Calculated properties

Calculations on TaNbMoSi6 [P2] with GGA-PBEsol yield a unit cell volume (9 atoms) of 126.1 Å³.

Calculations on BaNa2H3I [I4mm, No. 107] with rev-vdW-DF2 yield a volume of the unit cell (Z = 2) of 305.6 Å³.

With r²SCAN+U, we obtain for CrAsO3 [Pnma, No. 62] a volume of the unit cell of 211.2 Å³ and a number of atoms in the cell of 20.

With HSE, we obtain for CuCa3N2O [P4/mmm, No. 123] a cell volume V (7 atoms) of 104.7 Å³.

With MACE-MPA-0 (machine-learned potential), we obtain for HfAl2BaO6 [P4/mmm, No. 123] a unit cell volume of 108.4 Å³ and a number of formula units Z of 1.

With r²SCAN, we obtain for W9Si [P4/nmm] a volume of the unit cell of 310.6 Å³ and a number of formula units Z of 2.

With r²SCAN+SOC, we obtain for LaCu4Ga [Cmmm] a cell volume V (Z = 2) of 193.2 Å³.

With r²SCAN, we obtain for Ti2CoAl4 [Cm] a unit-cell volume of 207.4 Å³ and a number of formula units Z of 2.

With GGA-PBE, we obtain for PdLiNaH4 [I-4m2, No. 119] a unit cell volume (Z = 2) of 162.6 Å³.

Calculations on CdGeSn4S3Se3 [P2/m, No. 10] with GGA-PBE yield a unit cell volume (Z = 1) of 306.6 Å³.

With GGA-PBEsol, we obtain for ZnCuYLa [F-43m, No. 216] a cell volume V of 363.9 Å³ and a number of atoms in the cell of 16.

With PET-OMat-S (machine-learned potential), we obtain for La2S2Te [Immm, No. 71] a unit cell volume (10 atoms) of 362.0 Å³ and a volume per atom of 36.20 Å³.

With r²SCAN, we obtain for TaYN2 [Pnma, No. 62] a cell volume V (Z = 4) of 200.6 Å³.

Calculations on PH4Cl [P4/nmm, No. 129] with r²SCAN+D4 yield a volume of the unit cell (12 atoms) of 137.3 Å³ and a volume per atom of 11.44 Å³.

With r²SCAN, we obtain for AgK2Sb [Cmcm, No. 63] a conventional cell volume (Z = 4) of 548.3 Å³ and a volume per atom of 34.27 Å³.

With r²SCAN+D3(BJ), we obtain for In5NP3As [Imm2, No. 44] a volume of the conventional unit cell of 470.7 Å³ and a number of formula units Z of 2.

With HSE, we obtain for Pt3Cs2Se4 [Fmmm, No. 69] a unit cell volume of 1101 Å³ and a number of atoms in the cell of 36.

With PBE+U, we obtain for CuCo7V4O16 [Pmm2] a volume of the conventional unit cell of 306.6 Å³ and a number of atoms in the cell of 28.

With rVV10, we obtain for C5H5NS3 [P-1, No. 2] a volume of the unit cell (28 atoms) of 354.8 Å³.

Calculations on Sb2O8STe [P-1, No. 2] with r²SCAN yield a cell volume V (Z = 2) of 369.4 Å³.

With PBE+D3(BJ), we obtain for CdS [P63/mmc, No. 194] a volume of the unit cell of 81.32 Å³ and a number of atoms in the cell of 4.

Calculations on Hg2PtSnSe4 [I-4] with r²SCAN+rVV10 yield a conventional cell volume of 445.8 Å³, a number of atoms in the cell of 16 and a volume per atom of 27.86 Å³.

With vdW-DF-cx, we obtain for Ca2InTaO6 [P4/mmm] a volume of the unit cell of 133.8 Å³ and a number of atoms in the cell of 10.

With GGA-PBEsol, we obtain for Co3Mn [Pm-3m, No. 221] a unit cell volume of 40.59 Å³ and a number of formula units Z of 1.

With GGA-PBE, we obtain for WCrO2 [P-6, No. 174] a volume of the conventional unit cell (12 atoms) of 132.7 Å³ and a volume per atom of 11.06 Å³.

With revTPSS, we obtain for LiRu2W [Fm-3m, No. 225] a cell volume V (16 atoms) of 215.2 Å³ and a volume per atom of 13.45 Å³.

With GFN1-xTB (tight binding), we obtain for W8Nb [I4/mmm, No. 139] a cell volume V (Z = 2) of 301.6 Å³ and a volume per atom of 16.76 Å³.

With r²SCAN, we obtain for YOF [P21/c, No. 14] a volume of the unit cell of 170.2 Å³ and a number of formula units Z of 4.

With r²SCAN+rVV10, we obtain for TlInS2-III [P63/mmc] a conventional cell volume (Z = 2) of 189.6 Å³ and a volume per atom of 23.70 Å³.

With PET-OMat-S (machine-learned potential), we obtain for Al4SbAs3 [Pm-3m, No. 221] a volume of the unit cell (8 atoms) of 161.2 Å³.

With PBEsol+U, we obtain for TiZrSr2O6 [Fm-3m, No. 225] a unit cell volume of 520.5 Å³ and a number of formula units Z of 4.

With HSE, we obtain for Zn6HgTe7 [R3m, No. 160] a volume of the conventional unit cell (hexagonal axes) of 1253 Å³, a number of formula units Z of 3 and a volume per atom of 29.83 Å³.